First-principles data

r2SCAN run on Zn₂Cu₂Ca₃Si₄ (Immm) finished: average interband ε₂ between 800 and 2500 nm = 22